Computed values

When the point defect F_O in orthorhombic antiperovskite Sr₃SiO (in the growth environment that most promotes this defect) is calculated with r2SCAN+rVV10 with HSE06 band edges, the defect formation energy E^f for a mid-gap Fermi level is 0.37 eV.

When As2TeSe2 [R3m] is calculated with r2SCAN+rVV10, the compression modulus is 40 GPa.

When Fm-3m TiN(100) on R-3m RbLuSe2(10-14) is calculated with r2SCAN+rVV10 with HSE06 band edges (remark: this method failed a lab check: a barrier's change between two metals on one substrate), the electron Schottky barrier is 0.786 eV and the hole Schottky barrier is 1.87 eV.

We ran r2SCAN+rVV10 on CaSrTeSe [R3m] and found that its Vzz at the Sr nucleus is -0.39 ×10²¹ V/m², its asymmetry parameter of the electric field gradient at Sr is 0.00, its absolute value of eQV_zz/h at the strontium nucleus is 2.88 MHz, its position of the highest-frequency peak in the strontium NQR spectrum is 0.480 MHz, its Vzz at the Ca nucleus is 0.25 ×10²¹ V/m² and its asymmetry parameter of the electric field gradient at Ca is 0.00.

We ran r2SCAN on AlRuW [Cmcm] and found that its cell volume per atom is 14.3 Å3/atom.

We ran r2SCAN on Sc₈P₃NSe₃ [R-3m] and found that its σ_abs/V for a small spherical nanoparticle in water at λ = 400–700 nm is 15 μm²/μm³ and its σ_abs/V for a small spherical nanoparticle in water at λ = 700–1350 nm is 13 μm²/μm³.

We ran HSE06 on InIBr₂ [C2/m] and found that its calculated lowest direct bandgap is 3.16 eV, its calculated Eg (with SOC) is 2.80 eV and its calculated lowest direct bandgap including spin-orbit interaction is 3.01 eV.

We ran HLE17 on Au2Al2SeS3 [C2] and found that its calculated E_gap is 2.16 eV.

When LaAlTe2 [Pm] (-1.2% uniaxial strain along [001]) is calculated with LDA (remark: without LO-TO splitting), the ω_max(Γ) is 289 1/cm.

We ran r2SCAN on Mg₃N₂ (magnesium nitride) [R-3c] (for T = 300 K) and found that its upper cut-off frequency enclosing 50% of the integrated spectral thermal conductivity κ(ω) is 124 1/cm and its upper cut-off frequency enclosing 90% of the integrated spectral thermal conductivity κ(ω) is 333 1/cm.

We ran r2SCAN on BeNaSb [P6₃/mmc] (for T = 300 K) and found that its heat-carrier mean free path (median) is 34 nm, its median vg of heat-carrying phonons is 2.6 km s⁻¹ and its median lifetime of heat-carrying phonons is 12 ps.

We ran r2SCAN+U on Co₄Cu₃CaO₁₂ [Im-3] and found that its on-site magnetic moment m_Co is 0.03 μB.

We ran r2SCANh on KNb₃O₁₂Se₂ [R32] and found that its E_f is -2.18 eV atom⁻¹.

When Ti₃InN₅ [Cm] is calculated with r2SCAN, the crystallographic density Dx is 4.77 g cm⁻³, the decomposition energy (negative if stable) is 143 meV atom⁻¹ and the cohesive energy of the solid is 5.69 eV atom⁻¹.

When Ni₃Fe [P-6m2] is calculated with r2SCAN, the average Bader volume per Fe atom is 10.5 Å³ and the average Bader volume per Ni atom is 11.0 Å³.

When Mn₅CuSe₈ [F-43m] is calculated with r2SCAN, the dNN(Cu–Se) is 2.41 Å and the dNN(Mn–Se) is 2.47 Å.

When the point defect P_Cd in chalcopyrite cadmium tin phosphide is calculated with DD-RSH-CAM, the E(2+/3+) - E_VBM is 0.15 eV, the E_CBM - E(2+/3+) is 1.07 eV, the E(+/2+) - E_VBM is 0.33 eV, the E_CBM - E(+/2+) is 0.90 eV, the E(0/+) - E_VBM is 1.17 eV and the donor ionization energy (0/+) is 0.06 eV.

When CeNa₂Rb₂S₄ [C2/m] is calculated with r2SCAN+rVV10 shifted to the HSE06 gap, the calculated energy difference ΔE (absorption onset minus band gap) is 0.26 eV, the threshold energy for direct absorption of 10 per micrometer is 2.60 eV, the absorption coefficient at 589 nm from direct transitions is 0.00 per μm and the photovoltaic efficiency limit of a 0.5 μm film from direct optical transitions is 12.7 %.

When the point defect Eu_K in TlKCl₂ [R3m] (1/7 substitution) is calculated with HSE06 (remark: doubtful: it includes the strain energy of another functional's geometry), the substitution energy is -0.66 eV.

When C₄H₈N₄ [P2₁/c] is calculated with r2SCAN+rVV10, the elastic stiffness C44 is 10.9 GPa, the elastic stiffness C55 is 7.7 GPa, the elastic stiffness C66 is 3.9 GPa, the elastic stiffness C15 is 3.9 GPa, the elastic stiffness C25 is 0.8 GPa and the elastic stiffness C35 is 1.0 GPa.

We ran HSE06 on RuMgLaSrO₆ [Pc] and found that its phonon mean free path at 50% cumulative lattice thermal conductivity at 300 K (BTE, HSE06) is 56.6 nm and its τ_4ph⁻¹/τ_tot⁻¹ for heat-carrying phonons at T = 300 K (HSE06, Boltzmann equation) is 6.0 %.

We ran r2SCAN on AlGaNSb [Cc] (remark: doubtful) and found that its directionally averaged hole effective mass (harmonic mean) is 1.381 m_0.

We ran r2SCAN+rVV10 on Ag₃Au₂ (010) [Immm] (thickness t = 8.2 Å) (remark: doubtful) and found that its mean density of states in a window of roughly ±0.2 eV centred on EF is 0.247 states/eV per atom.

When a-ZrO₂ covered by GaTi is calculated with r2SCAN (remark: a learned potential made the glass; this method failed a lab check: effective work function on HfO₂), the effective work function is 3.96 eV.